At the DFT (r2SCAN) level, PtS (P42/mmc) shows a D_calc of 10.10 g cm⁻³, a formation energy with respect to competing phases of -124 meV atom⁻¹ and a cohesive energy (E_coh) of 4.86 eV/atom. In the lab, it shows a density of 10.04 g/cm³ (298 K) and a cohesive energy of 4.83 eV per atom. According to DFT (r2SCAN), Na2CdSe2 (Ibam, no. 72) has a D_calc of 3.99 g cm⁻³, a formation energy with respect to competing phases of 35 meV atom⁻¹ and a cohesive energy (E_coh) of 2.71 eV/atom. At the DFT (r2SCAN) level, Fe6PtAl (R-3m, no. 166) shows a D_calc of 9.17 g cm⁻³, a formation energy with respect to competing phases of 68 meV atom⁻¹, a cohesive energy (E_coh) of 4.87 eV/atom and a DOS at the Fermi level of 0.55 per eV per atom. At the r2SCAN+D4 level, NbSiBr8 (C2/m, no. 12) (no spin) shows a D_calc of 3.99 g cm⁻³.